DFT results

Crystal & Symmetry & Method & Result \\
\hline
Br$_{2}$Sr$_{3}$Tl$_{2}$ & I4/mmm & r2SCAN+rVV10 & volume of the conventional unit cell 436.5 Å³; number of formula units Z 2 \\
Pa3Ni4Si4 & Immm & r²SCAN & volume of the conventional unit cell (Z = 2) 358.8 Å³; volume per atom 16.31 Å³ \\
W2Sn3S5Se5 & P3m1 & LDA & volume of the conventional unit cell (Z = 1) 318.5 Å³; volume per atom 21.23 Å³ \\
CoFe$_{3}$N$_{4}$ & P-43m & LDA & volume of the conventional unit cell (Z = 1) 71.89 Å³ \\
In4Ga4SeSTe6 & Pm & PET-MAD-S 1.6 (machine-learned potential) & volume of the conventional unit cell 421.2 Å³; number of atoms in the cell 16 \\
MnRu$_{2}$Sb & R-3m & HSE & volume of the conventional unit cell (hexagonal axes) 179.1 Å³; number of atoms in the cell 12 \\
SmMn12C6 & R-3m & GGA-PBE & volume of the conventional unit cell (hexagonal axes) 564.9 Å³; number of formula units Z 3; volume per atom 9.910 Å³ \\
HfSiZr & I4/mmm & GGA-PBEsol & volume of the conventional unit cell 224.6 Å³; number of formula units Z 4 \\
SrPd2Sn & C2/m & HSE & volume of the conventional unit cell 192.4 Å³; number of atoms in the cell 8; volume per atom 24.06 Å³ \\
Ga$_{3}$S$_{2}$Se & C2/m & PBE+D3(BJ) & volume of the conventional unit cell (Z = 4) 546.4 Å³ \\
In$_{3}$PSb$_{2}$ & P3m1 & GGA-PBE & volume of the conventional unit cell 200.9 Å³; number of atoms in the cell 6 \\
C$_{6}$H$_{14}$N$_{8}$NiO$_{2}$ & P2$_{1}$/c & r2SCAN+rVV10 & volume of the conventional unit cell (62 atoms) 528.2 Å³; volume per atom 8.520 Å³ \\
rhombohedral TlRb2KCl6 & No. 148 & HSE & volume of the conventional unit cell (hexagonal axes) 1009 Å³; number of atoms in the cell 30; volume per atom 33.63 Å³ \\
spinel Al$_{2}$CdO$_{4}$ & - & r²SCAN & volume of the conventional unit cell 587.6 Å³; number of atoms in the cell 56 \\
L21 GaNi$_{2}$Ti & - & LAK & volume of the conventional unit cell 207.6 Å³; number of formula units Z 4 \\
GaGePt$_{2}$Y & P4/nmm & r²SCAN & volume of the conventional unit cell 183.0 Å³; number of formula units Z 2; volume per atom 18.30 Å³ \\
NiAs-type AsTi & - & r²SCAN & volume of the conventional unit cell (Z = 2) 70.50 Å³ \\
CdAl3 & P-6m2 & LDA & volume of the conventional unit cell 68.39 Å³; number of formula units Z 1; volume per atom 17.10 Å³ \\
GeSr$_{2}$Te$_{4}$ & P2$_{1}$/m & r²SCAN & volume of the conventional unit cell (Z = 2) 500.4 Å³ \\
BeSe$_{4}$Zn$_{3}$ & P3m1 & GGA-PBEsol & volume of the conventional unit cell (Z = 1) 168.0 Å³ \\
AlGa$_{2}$N$_{4}$Sc & Pm & GGA-PBEsol & volume of the conventional unit cell 94.56 Å³; number of atoms in the cell 8 \\
B$_{2}$O$_{6}$Sr$_{3}$ & R-3c & r2SCAN+rVV10 & volume of the conventional unit cell (hexagonal axes, 66 atoms) 874.5 Å³ \\
Ga4InN5 & R-3m & PET-OMat-S (machine-learned potential) & volume of the conventional unit cell (hexagonal axes) 312.8 Å³; number of atoms in the cell 30 \\
BaIn$_{4}$O$_{8}$Pb & P2/m & r²SCAN & volume of the conventional unit cell 232.8 Å³; number of formula units Z 1 \\
Ag$_{2}$Al$_{2}$Se$_{3}$Te & C2 & r²SCAN & volume of the conventional unit cell 417.1 Å³; number of formula units Z 2; volume per atom 26.07 Å³ \\
Rb3ClBr2 & Immm & GGA-PBEsol & volume of the conventional unit cell (Z = 2) 460.6 Å³; volume per atom 38.38 Å³ \\
ordered Hf$_{0.5}$Zr$_{0.5}$N & P4/mmm & r²SCAN & volume of the conventional unit cell (4 atoms) 47.28 Å³ \\
Ca$_{2}$LaO$_{6}$Ta & R-3 & GGA-PBEsol & volume of the conventional unit cell (hexagonal axes) 427.3 Å³; number of atoms in the cell 30 \\
BaGaSc & P-62m & GGA-PBEsol & volume of the conventional unit cell 255.9 Å³; number of atoms in the cell 9 \\
CuNpOP & P4/nmm & MACE-MPA-0 (machine-learned potential) & volume of the conventional unit cell (8 atoms) 118.2 Å³ \\
B$_{5}$Nb$_{2}$ & C2/m & GGA-PBE & volume of the conventional unit cell 268.8 Å³; number of atoms in the cell 28 \\
AgCl$_{5}$Na$_{4}$ & Immm & r²SCAN & volume of the conventional unit cell (Z = 2) 437.6 Å³; volume per atom 21.88 Å³ \\